With DFT-r2SCAN, we obtain for Ag₇Au₃ [C2/m, monoclinic] a cell volume V (Z = 2) of 346.6 Å³.